DFT results

Task: estimate the r²SCAN result for ZrCuSi [P4/nmm].
Answer: energy above hull 0.0 meV/atom, cohesive energy 5.46 eV/atom, states at Fermi level 0.36 per eV per atom, unenhanced Sommerfeld coefficient 2.52 mJ/(mol K²) and density 6.50 g/cm³

Task: estimate the r2SCAN+U result for CoPdIrO6 [P-31c].
Answer: energy above hull 84 meV/atom, states at Fermi level 0.09 per eV per atom, unenhanced Sommerfeld coefficient 1.89 mJ/(mol K²), density 7.79 g/cm³ and formation energy with spin-orbit coupling -0.816 eV/atom

Task: estimate the r²SCAN result for CrIr3 [P63/mmc].
Answer: energy above hull 41 meV/atom, cohesive energy 6.42 eV/atom, states at Fermi level 0.66 per eV per atom, unenhanced Sommerfeld coefficient 6.20 mJ/(mol K²), density 19.08 g/cm³ and formation energy with spin-orbit coupling -0.209 eV/atom

Q: What does r²SCAN give for MgZr2As2 [P4/mbm]?
A: The energy above hull is 106 meV/atom, the cohesive energy is 4.73 eV/atom, the states at Fermi level is 0.29 per eV per atom, the unenhanced Sommerfeld coefficient is 3.35 mJ/(mol K²) and the density is 6.09 g/cm³.

Q: What does r2SCAN+rVV10 give for Cs3HgBr6 [Cmc21]?
A: The energy above hull is 69 meV/atom, the cohesive energy is 2.56 eV/atom, the states at Fermi level is 0.04 per eV per atom, the unenhanced Sommerfeld coefficient is 1.0 mJ/(mol K²), the density is 4.38 g/cm³ and the formation energy with spin-orbit coupling is -1.365 eV/atom.

Q: What does r²SCAN give for MgIrZn [Imma]?
A: The energy above hull is 0.0 meV/atom, the cohesive energy is 3.82 eV/atom, the states at Fermi level is 0.44 per eV per atom, the unenhanced Sommerfeld coefficient is 3.12 mJ/(mol K²), the density is 9.96 g/cm³ and the formation energy with spin-orbit coupling is -0.383 eV/atom.

Task: estimate the r²SCAN result for MgNiAl9 [P63/mmc].
Answer: energy above hull 48 meV/atom, cohesive energy 3.62 eV/atom, states at Fermi level 0.30 per eV per atom, unenhanced Sommerfeld coefficient 7.8 mJ/(mol K²) and density 2.87 g/cm³

Q: What does r²SCAN give for HfMnFe [Imma]?
A: The energy above hull is 59 meV/atom, the cohesive energy is 4.92 eV/atom, the states at Fermi level is 0.57 per eV per atom, the unenhanced Sommerfeld coefficient is 4.05 mJ/(mol K²), the density is 10.96 g/cm³ and the formation energy with spin-orbit coupling is -0.170 eV/atom.

Task: estimate the r²SCAN result for CeYbS3 [Cmcm].
Answer: energy above hull 0.0 meV/atom, cohesive energy 5.25 eV/atom, states at Fermi level 1.59 per eV per atom, unenhanced Sommerfeld coefficient 18.75 mJ/(mol K²) and density 5.83 g/cm³

Q: What does r²SCAN give for Y4Ag [I4/m]?
A: The energy above hull is 46 meV/atom, the cohesive energy is 3.96 eV/atom, the states at Fermi level is 0.97 per eV per atom, the unenhanced Sommerfeld coefficient is 11.40 mJ/(mol K²) and the density is 5.18 g/cm³.

Q: What does r²SCAN give for quaternary Heusler CrFeCoAl?
A: The energy above hull is 173 meV/atom, the cohesive energy is 4.22 eV/atom, the states at Fermi level is 0.15 per eV per atom, the unenhanced Sommerfeld coefficient is 1.40 mJ/(mol K²) and the density is 6.80 g/cm³.

Task: estimate the r²SCAN result for YHf2Sn [Cmcm].
Answer: energy above hull 0.0 meV/atom, cohesive energy 5.55 eV/atom, states at Fermi level 0.54 per eV per atom, unenhanced Sommerfeld coefficient 5.12 mJ/(mol K²), density 9.30 g/cm³ and formation energy with spin-orbit coupling -0.523 eV/atom

Q: What does r²SCAN give for Ni5Rh2Pt2 [C2/m]?
A: The energy above hull is 29 meV/atom, the cohesive energy is 5.10 eV/atom, the states at Fermi level is 0.95 per eV per atom, the unenhanced Sommerfeld coefficient is 20.25 mJ/(mol K²), the density is 13.09 g/cm³ and the formation energy with spin-orbit coupling is -0.043 eV/atom.

Q: What does r²SCAN give for Y2AgAl [P4/mmm]?
A: The energy above hull is 25 meV/atom, the cohesive energy is 4.05 eV/atom, the states at Fermi level is 0.77 per eV per atom, the unenhanced Sommerfeld coefficient is 7.24 mJ/(mol K²) and the density is 5.41 g/cm³.

Task: estimate the r²SCAN result for SrSn3 [R-3m].
Answer: energy above hull 63 meV/atom, cohesive energy 3.28 eV/atom, states at Fermi level 0.41 per eV per atom, unenhanced Sommerfeld coefficient 3.84 mJ/(mol K²), density 6.21 g/cm³ and formation energy with spin-orbit coupling -0.390 eV/atom

Q: What does r²SCAN give for Y6Ni2Ga [Immm]?
A: The energy above hull is 8 meV/atom, the cohesive energy is 4.45 eV/atom, the states at Fermi level is 0.87 per eV per atom, the unenhanced Sommerfeld coefficient is 18.45 mJ/(mol K²) and the density is 5.36 g/cm³.